Formula & Space group & Method & Result \\
\hline
Na3Ba3BiP2 & P-6, No. 174 & PET-MAD-S 1.6+D3(BJ) (machine-learned potential) & volume of the conventional unit cell 275.2 Å³; number of atoms in the cell 9 \\
Sc2Al3BN6 & R3, No. 146 & SOGGA & volume of the conventional unit cell (hexagonal axes) 379.9 Å³; number of atoms in the cell 36; volume per atom 10.55 Å³ \\
PdAs2 & Pa-3 & DFT (r2SCAN) & volume of the conventional unit cell 218.9 Å³; number of formula units Z 4 \\
ordered Ba0.25Ca0.75Se & I4/mmm, No. 139 & DFT (r2SCAN) & volume of the conventional unit cell (32 atoms) 934.3 Å³ \\
Ba3Pd2Zn4 & C2/m & DFT (r2SCAN) & volume of the conventional unit cell (Z = 2) 488.9 Å³ \\
TcNi3 & Pm-3m, No. 221 & MACE-MPA-0 (machine-learned potential) & volume of the conventional unit cell (4 atoms) 47.84 Å³ \\
Sc4FeCo3 & I4/mmm & PET-OMat-S (machine-learned potential) & volume of the conventional unit cell (Z = 2) 242.4 Å³ \\
WC-type NbN & P-6m2 & DFT (LDA) & volume of the conventional unit cell (2 atoms) 20.98 Å³ \\
PdHf2Se6 & C2/m, No. 12 & r²SCAN+rVV10 & volume of the conventional unit cell (Z = 2) 423.0 Å³; volume per atom 23.50 Å³ \\
Ta5Co & C2/m, No. 12 & DFT (r2SCAN) & volume of the conventional unit cell 202.4 Å³; number of atoms in the cell 12 \\
NiAu5 & Cmmm, No. 65 & r²SCAN-L & volume of the conventional unit cell 202.7 Å³; number of atoms in the cell 12 \\
HfCuIn & F-43m, No. 216 & DFT-PBEsol & volume of the conventional unit cell (Z = 4) 229.2 Å³ \\
Ga2Al2SbPAs2 & Fmm2, No. 42 & DFT (r2SCAN) & volume of the conventional unit cell (32 atoms) 755.1 Å³ \\
Os2O5 & C2/m, No. 12 & TM & volume of the conventional unit cell (Z = 2) 182.0 Å³ \\
BaBiO2I & I4mm, No. 107 & hybrid DFT (HSE06) & volume of the conventional unit cell 247.6 Å³; number of formula units Z 2 \\
gallium orthovanadate & I-4m2, No. 119 & PET-OMAD-S (machine-learned potential) & volume of the conventional unit cell (12 atoms) 130.9 Å³ \\
WNb3S7Te & Pm, No. 6 & r²SCAN+rVV10 & volume of the conventional unit cell 243.9 Å³; number of formula units Z 1 \\
TaW6Al & R-3m, No. 166 & DFT (LDA) & volume of the conventional unit cell (hexagonal axes) 371.7 Å³; number of atoms in the cell 24 \\
Rb2TiBrCl5 & I4mm, No. 107 & PET-OMAD-S (machine-learned potential) & volume of the conventional unit cell 501.2 Å³; number of formula units Z 2 \\
MgSc2Pd3 & P4/mmm, No. 123 & DFT (LDA) & volume of the conventional unit cell (6 atoms) 98.01 Å³ \\
Cs2NaYCl6 & Fm-3m & DFT-PBEsol & volume of the conventional unit cell 1210 Å³; number of formula units Z 4 \\
GdLa3O & P4/mmm, No. 123 & MACE-MPA-0 (machine-learned potential) & volume of the conventional unit cell 138.5 Å³; number of atoms in the cell 5; volume per atom 27.71 Å³ \\
CdAt2 & P42/nmc, No. 137 & rVV10 & volume of the conventional unit cell (Z = 2) 265.1 Å³ \\
MoNiPt2 & Pmmm, No. 47 & DFT (r2SCAN) & volume of the conventional unit cell (4 atoms) 56.32 Å³ \\
VWRhAg & Pmmm, No. 47 & mBEEF & volume of the conventional unit cell 57.80 Å³; number of atoms in the cell 4 \\
Sc11Os4 & Fm-3m & DFT (r2SCAN) & volume of the conventional unit cell 2370 Å³; number of atoms in the cell 120 \\
SmScRu2Si2 & P4/nmm, No. 129 & DFT (r2SCAN) & volume of the conventional unit cell 225.1 Å³; number of atoms in the cell 12 \\
Ba2Pd6InSb & R-3m, No. 166 & DFT (r2SCAN) & volume of the conventional unit cell (hexagonal axes, 30 atoms) 740.7 Å³ \\
lithium zinc arsenide & P4/nmm, No. 129 & DFT (r2SCAN) & volume of the conventional unit cell 104.5 Å³; number of formula units Z 2; volume per atom 17.41 Å³ \\
VMo2Re & Fm-3m, No. 225 & DFT (r2SCAN) & volume of the conventional unit cell 236.8 Å³; number of atoms in the cell 16 \\
Cu2InGaSe4 & I-4 & DFT-PBEsol & volume of the conventional unit cell 365.1 Å³; number of formula units Z 2; volume per atom 22.82 Å³ \\
Zr5NbB4C & C2/m, No. 12 & MACE-MPA-0 (machine-learned potential) & volume of the conventional unit cell 332.5 Å³; number of formula units Z 2 \\